At the r2SCAN level, LaTl2Sn in P4/mmm shows an interband ε2 (3 eV) of 9.8 and an interband ε2 (5 eV) of 5.9.

At the PET-OMat-S (machine-learned potential) level, TaPtS₂Se₂ in Pm, monoclinic (remark: doubtful: it includes the strain energy of another functional's geometry) shows an energy of formation of -0.56 eV per atom.

At the r2SCAN+rVV10 level, LaHAt₂ in P6₃/mmc, hexagonal shows an energy of formation of -1.32 eV per atom.

According to HSE06, TlCu₂TaS₄ in Ama2, orthorhombic has an electronic permittivity of 5.52, a refractive index of 2.35, a birefringence of 0.113, a reflectance below the gap of 0.162 and an electronic polarisability of 27.0 Å³ per formula unit.

At the r2SCAN+rVV10 level, BaAu3In3 in Pmmn shows an energy of formation of -0.57 eV per atom.

According to r2SCAN, La₄RuPd in C2/c, monoclinic has a site moments (Ru) of 0.05 μB.

According to HSE06, the (110) surface of Pd2NiAu in P4/mmm (5.9 Å film) has a largest spin moment on one atom of 1.564 μB.

According to PBEsol, NbRh₂Al in P4/mmm, tetragonal has an energy of formation of -0.78 eV per atom.